Simulation summary

When ilmenite-type MnNiO3 (#148) is calculated with vdW-DF-cx, the net magnetisation is 1.0 μB per formula unit. We ran r2SCAN+rVV10 on Na2PbBiCl8 (#10) and found that its net magnetisation is 0.00 μB per formula unit. When grattarolaite (Fe3O3(PO4)) is calculated with DFT-HSE06, the net magnetisation is 0.00 μB per formula unit. When NbV2O6 (#7) is calculated with r2SCAN+U, the net magnetisation is 3.00 μB per formula unit. We ran DFT-r2SCAN on Na5WO6 (#12) and found that its net magnetisation is 1.00 μB per formula unit. We ran DFT-r2SCAN on Ti8Sn2Te (#12) and found that its net magnetisation is 0.00 μB per formula unit. We ran DFT-PBEsol on Ti2MoWC2N2 (#6) (remark: another spin order may be lower) and found that its net magnetisation is 0.66 μB per formula unit. When Cs3Ru2O8 (R-3m) is calculated with DFT-r2SCAN (remark: the magnetic order is undecided), the net magnetisation is 3.00 μB per formula unit.